DFT results

Compound, Space group, Theory, Result
delta-TaN, Fm-3m, r2SCAN, unit cell volume 85.12 Å³; number of formula units Z 4
double perovskite barium zinc tungstate, -, r²SCAN+U, cell volume V (40 atoms) 537.2 Å³; volume per atom 13.43 Å³
SiSn, F-43m, BLYP, unit cell volume 241.0 Å³; number of formula units Z 4
BaCuBi, I41md, PBEsol, volume of the conventional unit cell (Z = 4) 354.1 Å³; volume per atom 29.51 Å³
tin(IV) fluoride, I4/mmm, HSE06, conventional cell volume 140.2 Å³; number of formula units Z 2
InGaN2, P3m1, PET-MAD-S 1.6 (machine-learned potential), volume of the conventional unit cell 53.77 Å³; number of formula units Z 1; volume per atom 13.44 Å³
Ti5Ta, P2/m, r2SCAN, cell volume V (6 atoms) 104.8 Å³
cubic tin dioxide, Pa-3, LDA, cell volume (12 atoms) 133.6 Å³
Sc2PtGa3, P3m1, r2SCAN, unit cell volume 107.6 Å³; number of atoms in the cell 6
LiYTe2, R3m, r2SCAN, "cell volume V (hexagonal axes, 12 atoms) 448.2 Å³"
Fe2NiIrGe8, Immm, r2SCAN, unit cell volume 422.7 Å³; number of formula units Z 2
Sc2AuGa3, P3m1, r2SCAN, conventional cell volume 109.7 Å³; number of formula units Z 1
MgNi2P2, Fmmm, PBEsol, unit cell volume 260.5 Å³; number of formula units Z 4
Na2La4Ta2S11O, P1, PET-OMat-S (machine-learned potential), cell volume V (Z = 1) 459.8 Å³
LaMgIrSn2, P4/nmm, r2SCAN, unit cell volume (Z = 2) 243.6 Å³
Ni2Bi3O7, Cmc21, PBE+U, unit cell volume 659.0 Å³; number of atoms in the cell 48